Calculations on RbSbV₂O₇ (No. 13) with PBE+U yield a volume of the unit cell of 315.3 Å³ and a number of atoms in the cell of 22.

With r²SCAN, we obtain for Cu2GaBS4 (Pna21) a unit-cell volume (Z = 4) of 520.0 Å³ and a volume per atom of 16.25 Å³.

Calculations on CdHg5Te6 (P31m) with Stillinger-Weber (force field) yield a unit-cell volume (12 atoms) of 404.9 Å³ and a volume per atom of 33.74 Å³.

With r²SCAN, we obtain for Nd₅Ru₂O₁₂ (No. 12) a unit cell volume (38 atoms) of 552.5 Å³.

With GGA-PBE, we obtain for GeSi3O8 (Imm2) a unit-cell volume (48 atoms) of 406.1 Å³ and a volume per atom of 8.460 Å³.

Calculations on MgZnCdSe₂Te (No. 36) with MACE-MPA-0 (machine-learned potential) yield a volume of the conventional unit cell of 696.1 Å³, a number of atoms in the cell of 24 and a volume per atom of 29.00 Å³.

With GGA-PBEsol, we obtain for Y₂CoN₂ (No. 139) a unit cell volume (Z = 2) of 139.4 Å³ and a volume per atom of 13.94 Å³.

With HSE, we obtain for Zr₂Co (No. 140) a cell volume (Z = 4) of 219.4 Å³.

Calculations on alpha-cristobalite GeO₂ with GGA-PBEsol yield a volume of the unit cell (12 atoms) of 176.9 Å³ and a volume per atom of 14.75 Å³.

Calculations on RbScGaF₇ (No. 38) with MACE-MPA-0 (machine-learned potential) yield a unit cell volume (20 atoms) of 281.1 Å³ and a volume per atom of 14.06 Å³.

With r²SCAN, we obtain for CaZrPbO₅ (No. 2) a unit-cell volume (Z = 2) of 226.6 Å³.

Calculations on MgCu₂GeTeSe₃ (No. 8) with HSE yield a unit cell volume of 388.0 Å³ and a number of atoms in the cell of 16.

With HSE, we obtain for Cu2Au2SnPbO4 (C2) a volume of the conventional unit cell (20 atoms) of 325.8 Å³.

Calculations on VW₃S₂Se₆ (No. 187) with rev-vdW-DF2 yield a unit cell volume (12 atoms) of 237.5 Å³.

With MACE-MPA-0 (machine-learned potential), we obtain for Sc₆Ni₂Ga₃Sn (No. 107) a unit cell volume of 447.6 Å³ and a number of formula units Z of 2.

With GGA-PBE, we obtain for Nd₃Pr₂Mn₁₉B₆ (No. 191) a unit-cell volume of 414.3 Å³ and a number of atoms in the cell of 30.